With PBE+D3(BJ), we obtain for NaSbTe2 [R-3m] a unit cell volume (hexagonal axes) of 365.2 Å³ and a number of formula units Z of 3. Calculations on CaGeP₂O₈ [C2/m] with r²SCAN+D3(BJ)-ATM yield a volume of the unit cell (Z = 2) of 273.3 Å³ and a volume per atom of 11.39 Å³. With r²SCAN, we obtain for Mg₂Nb₂Ti [I4/mmm] a unit cell volume (10 atoms) of 189.2 Å³ and a volume per atom of 18.92 Å³. Calculations on NaTbS₂ [R3̄m] with r²SCAN yield a unit cell volume (hexagonal axes, Z = 3) of 274.0 Å³. With r²SCAN+rVV10, we obtain for Sr₂ZnBi₂ [Pbcm] a unit-cell volume (Z = 4) of 668.0 Å³. Calculations on Nb2SeTe3 [P3m1] with optB88-vdW yield a volume of the conventional unit cell (6 atoms) of 163.2 Å³. With TM, we obtain for CaPtSi₃ [Cmmm] a cell volume of 359.9 Å³ and a number of atoms in the cell of 20. With r²SCAN, we obtain for Cr₂Pd₆Ni [Fmmm] (remark: not the ground state; doubtful) a volume of the conventional unit cell (Z = 4) of 513.1 Å³. With MACE-MPA-0 (machine-learned potential), we obtain for Na₂LaNdO₄ [I4̄m2] a unit-cell volume (16 atoms) of 259.4 Å³. With HSE, we obtain for MgAs₄ [P2₁/c] a unit cell volume of 233.9 Å³ and a number of formula units Z of 2. Calculations on In₄AsN₃ [P4̄3m] with PET-OMAD-S (machine-learned potential) yield a unit-cell volume (Z = 1) of 146.0 Å³ and a volume per atom of 18.25 Å³. Calculations on MgTiIrPt [I-4m2] with GGA-PBEsol yield a volume of the unit cell of 118.5 Å³ and a number of formula units Z of 2. Calculations on TaV2SnS8 [P2/m] with LDA (remark: doubtful) yield a unit cell volume of 216.0 Å³ and a number of formula units Z of 1. With optB88-vdW, we obtain for bcc K a unit-cell volume of 137.5 Å³, a number of atoms in the cell of 2 and a volume per atom of 68.76 Å³. Calculations on WIr₃O₈ [Cmmm] with revPBE yield a unit-cell volume of 270.3 Å³, a number of atoms in the cell of 24 and a volume per atom of 11.26 Å³. Calculations on MnGeS₂ [C2/m] with GGA-PBE yield a unit cell volume (8 atoms) of 148.9 Å³. Calculations on Mn(OH)₃ [P6₃] with r²SCAN+rVV10 yield a conventional cell volume (Z = 2) of 102.5 Å³. With r²SCAN, we obtain for LiRu₂O₄ [Pnma] a cell volume V (Z = 4) of 283.1 Å³ and a volume per atom of 10.11 Å³. Calculations on hexagonal Pd2Ge [P-62m] with r²SCAN yield a cell volume V (9 atoms) of 135.5 Å³ and a volume per atom of 15.05 Å³. With LDA, we obtain for Na₂SrI₄ [C2/m] a unit cell volume (14 atoms) of 513.1 Å³. Calculations on ZnMoO₄ [P2/c] with r²SCAN yield a volume of the conventional unit cell of 131.3 Å³ and a number of formula units Z of 2. Calculations on TaNbC2 [P4/mmm] with GGA-PBEsol yield a unit cell volume of 43.93 Å³, a number of formula units Z of 1 and a volume per atom of 10.98 Å³. Calculations on RuIr [P4/nmm] with r²SCAN yield a unit cell volume (Z = 2) of 55.46 Å³. Calculations on Mn2ZnAs2 [P-3m1] with r²SCAN+D4 yield a unit-cell volume (Z = 1) of 97.40 Å³ and a volume per atom of 19.48 Å³. Calculations on hexagonal Be₃N₂ with r²SCAN yield a cell volume (10 atoms) of 68.02 Å³ and a volume per atom of 6.802 Å³. With rVV10, we obtain for NiS₆F₂ [C2/m] (remark: not the ground state) a unit cell volume (Z = 2) of 321.2 Å³. Calculations on B20 CrSi with vdW-DF3-opt2 yield a unit cell volume of 95.68 Å³, a number of atoms in the cell of 8 and a volume per atom of 11.96 Å³. With GGA-PBEsol, we obtain for InNbO₂ [R3̄m] a unit cell volume (hexagonal axes) of 171.1 Å³ and a number of atoms in the cell of 12. Calculations on ordered ScZrSi₀.₅Ge₁.₅As₂ [Fmm2] with GGA-PBEsol yield a unit cell volume of 877.6 Å³ and a number of atoms in the cell of 48. With r²SCAN-L, we obtain for hexagonal epsilon-NbN a cell volume (8 atoms) of 87.11 Å³ and a volume per atom of 10.89 Å³. Calculations on Ga₂Ge₃Bi₅ [P1] with r²SCAN+rVV10 yield a unit cell volume (Z = 8) of 2309 Å³. Calculations on wurtzite InN with GFN1-xTB (tight binding) yield a unit cell volume (Z = 2) of 69.66 Å³.